formula  symmetry  functional  result
NiCoGeSi  P2_1/m, monoclinic  MACE-MPA-0 (machine-learned potential)  unit cell volume (Z = 2) 101.4 Å³
In2Ni2Na  P-1, triclinic  DFT-r2SCAN  unit cell volume (5 atoms) 98.93 Å³
AlNiY  P-62m, hexagonal  HSEsol  unit cell volume (Z = 3) 158.8 Å³
bcc elemental sodium  -  PET-OMat-S (machine-learned potential)  unit cell volume (2 atoms) 73.87 Å³
Zn3Al  R-3m, rhombohedral  DFT-r2SCAN  unit cell volume (hexagonal axes) 178.4 Å³; number of formula units Z 3; volume per atom 14.87 Å³
BiCdCs  P2_13, cubic  DFT-PBE  unit cell volume 537.8 Å³; number of atoms in the cell 12; volume per atom 44.82 Å³
Al3NiCoRu  P4mm, tetragonal  DFT-PBEsol  unit cell volume 72.71 Å³; number of atoms in the cell 6; volume per atom 12.12 Å³
SnTi3  Pm-3n, cubic  DFT (LDA)  unit cell volume (Z = 2) 134.1 Å³
Cd6SrBa2N6  P-31m, trigonal  DFT-r2SCAN  unit cell volume (Z = 1) 263.8 Å³
Pd3S2  R32, rhombohedral  DFT-r2SCAN  unit cell volume (hexagonal axes, 15 atoms) 257.9 Å³; volume per atom 17.19 Å³
Ag2SrTe2  I4/mmm, tetragonal  HISS  unit cell volume (Z = 2) 280.2 Å³
quaternary Heusler CoFeCrGe  F-43m, cubic  r2SCAN+rVV10  unit cell volume (Z = 4) 180.9 Å³; volume per atom 11.31 Å³
Pt2CuAl  P4/mmm  DFT (LDA)  unit cell volume 53.52 Å³; number of formula units Z 1
La2SrBaN2Se2  Pc, monoclinic  DFT-PBEsol  unit cell volume 444.1 Å³; number of formula units Z 2
Ga2PtSc  Cmcm, orthorhombic  DFT-r2SCAN  unit cell volume 269.6 Å³; number of formula units Z 4; volume per atom 16.85 Å³
FeBaTe3  P2_1/c, monoclinic  DFT-r2SCAN  unit cell volume (20 atoms) 660.8 Å³